compound; symmetry; theory; net moment [μB per formula unit]
Sr₂CmNbO₆; P2₁/c; r2SCAN meta-GGA; 0.00
RaCuFeCmO₅; P4mm; r2SCAN+U; 0.00